First-principles data

trigonal Ti₁₁CrGa₆ intermetallic (P3̄1m)
functional: r2SCAN
volume of the unit cell (18 atoms): 284.2 Å³

monoclinic barium calcium cadmium telluride BaCa₃CdTe₅ (Cm)
functional: PBEsol
volume of the unit cell: 648.9 Å³
number of formula units Z: 2
volume per atom: 32.44 Å³

orthorhombic FePtNi₂ intermetallic (Pmm2)
functional: vdW-DF
volume of the unit cell: 157.3 Å³
number of atoms in the cell: 12

orthorhombic Sr₂Ni₂GeP (Cmc2₁)
functional: r2SCAN
volume of the unit cell (Z = 4): 520.1 Å³
volume per atom: 21.67 Å³

monoclinic Ga₇BN₈ (Cm)
functional: r2SCAN
volume of the unit cell (32 atoms): 338.9 Å³
volume per atom: 10.59 Å³

Sc2AlGaN4 (C2/m)
functional: PET-MAD-S 1.6 (machine-learned potential)
volume of the unit cell (16 atoms): 160.8 Å³

monoclinic Nb₃S₂O₂ (Pm)
functional: PBE
volume of the unit cell: 236.7 Å³
number of formula units Z: 2
volume per atom: 16.91 Å³

cubic LiRuIn₂ intermetallic (Fm3̄m)
functional: r2SCAN
volume of the unit cell: 270.1 Å³
number of formula units Z: 4
volume per atom: 16.88 Å³